[r2SCAN+U] NiMg2O3 (No. 164), at 600 kelvin: lattice thermal conductivity along the a axis = 13 W/m·K, b-axis lattice thermal conductivity = 13 W/m·K, κ_lat (c axis) = 8.6 W/m·K
[DFT-r2SCAN] CrY6Si2S14 (No. 1), at 300 kelvin: 3rd-order/2nd-order force ratio in percent for thermal displacements with classical statistics = 16, four-phonon percentage of the total scattering rate of heat-carrying phonons = 6, percentage contribution of tunneling to thermal conductivity = 17
[DFT-r2SCAN] LaNiSn (Pnma) (remark: metallic, and in good metals electrons carry most of the heat): bulk/shear modulus ratio = 2.15, longitudinal acoustic velocity = 3.81 km/s, transverse sound velocity = 2.04 km/s, average sound velocity = 2.28 km/s, Debye characteristic temperature = 241 K, κ_L,min = 0.55 W/m·K
[DFT-r2SCAN] BZBP (No. 31): convex hull distance ΔE_hull = 0.0 meV atom⁻¹, E_coh per atom = 6.23 eV atom⁻¹, density = 4.32 g/cm3
[PET-MAD-S 1.6 (machine-learned potential)] In4PAsBiSb (No. 6): frequency of the lowest Γ-point optical mode (negative values denote imaginary frequencies) = 25.61 cm⁻¹
[r2SCAN+U] PuAgKBr6 (No. 163): distance between the nearest plutonium and bromine atoms = 2.78 Å, distance between the nearest silver and bromine atoms = 2.88 Å, distance between the nearest potassium and bromine atoms = 3.28 Å
[DFT-r2SCAN] In16Pt7Tb2 (No. 65): n(Tb 5d) per atom summed over filled states = 2.2, centre of gravity of the occupied Tb 5d states with respect to the Fermi energy = -2.55 eV, n(Pt 5d) per atom summed over filled states = 9.0, centre of gravity of the occupied Pt 5d states with respect to the Fermi energy = -3.55 eV, n(In 5s) per atom summed over filled states = 1.1, centre of gravity of the occupied In 5s states with respect to the Fermi energy = -5.97 eV
[DFT-r2SCAN] yttrium monosilicide(100) surface (No. 62), Y-terminated, with Si beneath: displacement of surface yttrium atoms away from the middle of the slab = -0.18 Å